Formula  Space group  Case  Theory  Remark  Result
Cs1 In1 S2  R-3m  -  PET-OMAD-S (machine-learned potential)  without LO-TO splitting  highest phonon wavenumber at q = 0 (without LO–TO splitting) 276 cm⁻¹
Cr1 Mo3 Ta4  P4/mmm  -  r2SCAN  -  volume-normalized absorption cross section of a small nanosphere in water (400–700 nm) 12 μm²/μm³; volume-normalized absorption cross section of a small nanosphere in water (700–1350 nm) 4.9 μm²/μm³
O11 Ti4 V2  P-1  temperature: 300  r²SCAN+U  -  four-phonon contribution to the total scattering rate of heat-carrying phonons at 300 K (BTE, r2SCAN+U) 7.8 %; MFP above which phonons contribute half of κ<sub>L</sub> at 300 K from the Boltzmann transport equation with r²SCAN+U 24.4 nm
ordered ZrGa<sub>1.5</sub>Al<sub>1.5</sub>  Pmmm  -  r2SCAN  -  worst-axis resistivity scaling figure of merit ρ<sub>0</sub> × λ 11.1 ×10⁻¹⁶ Ω m²